| Crystal | Space group | System | Functional | Remark | Result |
|---|---|---|---|---|---|
| Pu2NiSb4 | P-4m2, no. 115 | - | r2SCAN+rVV10 | - | band centre from the Fermi level (filled shells, Sb 5s) -9.17 eV; electrons per atom (filled shells, Sb 5p) 3.3; band centre from the Fermi level (filled shells, Sb 5p) -2.62 eV |
| bcc tantalum(100)/cubic lead telluride (100) stack | - | - | r2SCAN+rVV10 | this method failed a lab check: work of separation | work of separation 2.30 J/m² |
| Ag2MgSiS4 | I-4, no. 82 | - | r2SCAN meta-GGA | - | largest shear thickness coupling k2 10.5 %; largest clamped film e31f 0.47 C/m²; largest harvesting figure 3.2 GPa |
| Mg5RhAg4 | P4/mmm, no. 123 | - | r2SCAN meta-GGA | - | interband ε2 (0.5 eV) 87; interband ε2 (0.75 eV) 39; interband ε2 (1 eV) 27; interband ε2 (1.25 eV) 18; interband ε2 (1.5 eV) 14; interband ε2 (2 eV) 13 |
| Au3In2Ga | Cmcm, no. 63 | - | r2SCAN meta-GGA | - | quadrupole coupling size (Ga) 21.5 MHz; highest NQR line (Ga) 11.2 MHz |
| tetragonal LaOF | P4/nmm, no. 129 | Co_La center | HSE06 hybrid DFT | - | transition level above valence band (+1/0) 0.95 eV; transition level below conduction band (+1/0) 5.41 eV; transition level above valence band (0/-1) 2.89 eV; transition level below conduction band (0/-1) 3.48 eV; transition level above valence band (-1/-2) 4.32 eV; transition level below conduction band (-1/-2) 2.05 eV |
| cubic potassium chloride (100)/cubic gallium nitride (100) stack | - | - | r2SCAN+rVV10 | - | work of separation 1.12 J/m²; shortest distance across 2.36 Å; interface dipole -1.36 eV |
| Hg3Be2Se5 | R3m, no. 160 | - | r2SCAN meta-GGA | - | volume 24.3 Å³/atom |
| zinc-blende zinc telluride (110)/orthorhombic phosphorus pentoxide (100) | - | - | r2SCAN+rVV10 with HSE06 band edges | - | valence offset (film less substrate) 5.60 eV; conduction offset (film less substrate) 0.02 eV |
| beta-Sn | I41/amd | - | r2SCAN meta-GGA | - | superconducting temperature at other mu star (0.10) 4.3 K; superconducting temperature at other mu star (0.16) 2.5 K |
| MnCu3 | Pm-3m, no. 221 | absolute temperature 300 K | r2SCAN meta-GGA | metallic, and in good metals electrons carry most of the heat; the lattice part leaves out scattering by electrons, so may be too high | electronic thermal conductivity by Wiedemann Franz at 300 K (PBEsol) 49 W/(m K); lattice thermal conductivity 6.5 W/(m K); isotopically pure lattice thermal conductivity 6.6 W/(m K); lattice thermal conductivity in 100 nm grains 5.6 W/(m K); lattice thermal diffusivity 2.1 mm²/s; isochoric heat capacity 3.16 MJ/(m³ K); heat capacity weighted anharmonic linewidth percent of frequency 1.9 |
| BiInS | C2/m, no. 12 | - | r2SCAN+rVV10 | - | calculated least direct gap with spin-orbit coupling 0.28 eV |
| Mg30CoVO32 | P4/mmm | - | r2SCAN+U | - | quadrupole coupling size (V) 0.058 MHz; highest NQR line (V) 0.012 MHz |
| MgTi2O4 | P1, no. 1 | - | r2SCAN+U | - | electron effective mass 3.20 m_e |
| MoFeGa | Imm2, no. 44 | spin-parallel state | DFT (PBEsol) | - | lattice constant a 2.821 Å; lattice constant b 2.824 Å; lattice constant c 9.673 Å; density 9.546 g/cm³; mean distance to the nearest neighbour 2.483 Å |
| Cs2PbAs2S6 | P-3m1, no. 164 | - | r2SCAN+rVV10 | - | permittivity at 633 nm (ε1) 4.7; permittivity at 633 nm (ε2) 4.3 |
| Ba3H5I | Cmcm, no. 63 | - | r2SCAN shifted to the HSE06 gap | - | refractive index at 589 nm (along a) 2.07; refractive index at 589 nm (along b) 2.08; refractive index at 589 nm (along c) 2.08 |
| Nb3Cu2 | I4/mmm, no. 139 | W_Nb center (next to 2 Cu and 12 Nb), sublattice concentration 1/15 | rMS-RPBEl | doubtful: it includes the strain energy of another functional's geometry | substitution energy -0.10 eV |
| rhombohedral bismuth(0001)/cubic SrN2O6(110) stack | - | - | r2SCAN+rVV10 | - | shortest distance across 3.10 Å; interface dipole -0.346 eV |
| VNb | Fd-3m, no. 227 | using the TaNb cell parameters | MACE-MPA-0 (machine-learned potential) | - | lowest optical phonon at the zone centre (negative if imaginary) 114.4 cm⁻¹ |
| Cs2AuBi | Cmcm, no. 63 | - | evGW0@r2SCAN | - | calculated band gap 1.63 eV |
| ordered Hf0.5Ti0.5Se2 | Pmn2_1, no. 31 | using the HfTiS4 cell parameters | r2SCAN meta-GGA | - | density of states within about 0.4 eV of the Fermi level 0.254 states/eV per atom |
| Nb5Ga3 | I4/mcm, no. 140 | - | r2SCAN meta-GGA | - | electrons per atom (filled shells, Nb 4d) 4.2; band centre from the Fermi level (filled shells, Nb 4d) -1.93 eV; electrons per atom (filled shells, Ga 4s) 1.0; band centre from the Fermi level (filled shells, Ga 4s) -6.97 eV; electrons per atom (filled shells, Ga 4p) 2.3; band centre from the Fermi level (filled shells, Ga 4p) -2.67 eV |
| Li4CaSeI4 | P3m1, no. 156 | - | r2SCAN meta-GGA | - | bulk modulus 20 GPa |